Computed values

Task: estimate the optB86b-vdW result for lanthanum oxybromide (P4/nmm).
Answer: formation energy -3.14 eV/atom

Task: estimate the PET-MAD-S 1.6 (machine-learned potential) result for lead metastannate (Amm2) (under biaxial strain of +2.25% in the (010) plane).
Answer: lowest optical phonon at the zone centre (negative if imaginary) -69.63 cm⁻¹